First-principles data

| formula | symmetry | theory | result |
|---|---|---|---|
| Br2 Cd1 Cl2 K2 | Ama2, no. 40 | r2SCAN+rVV10 | volume of the conventional unit cell (28 atoms) 887.3 Å³ |
| Al1 In5 Ir4 Ni2 | I4/mmm, no. 139 | DFT-LDA | conventional cell volume 365.1 Å³; number of formula units Z 2 |
| ZrV5W2 | I4/mmm | r2SCAN+SOC | cell volume (Z = 2) 238.0 Å³; volume per atom 14.87 Å³ |
| mitrofanovite Pt$_3$Te$_4$ | - | rev-vdW-DF2 | cell volume (hexagonal axes, 21 atoms) 501.5 Å³ |
| Cs3 O4 Rh1 | I4/mmm, no. 139 | GGA-PBEsol | unit cell volume 346.2 Å³; number of formula units Z 2 |
| Hf1 O6 Pb2 Ti1 | I4/m, no. 87 | GGA-PBEsol | cell volume 256.7 Å³; number of formula units Z 2 |
| La1 Pt2 Sn1 | P4/mmm, no. 123 | PET-MAD-S 1.6 (machine-learned potential) | unit cell volume (Z = 1) 85.71 Å³ |
| beta-tin nitride | - | SevenNet-0 (machine-learned potential) | unit-cell volume 243.6 Å³; number of formula units Z 2 |